Computed values

r2SCAN + spin-orbit coupling gives tetragonal Rb2CuO2Cl4 (I4/mmm) a magnetic polarization J (spin only) of 0.15 T.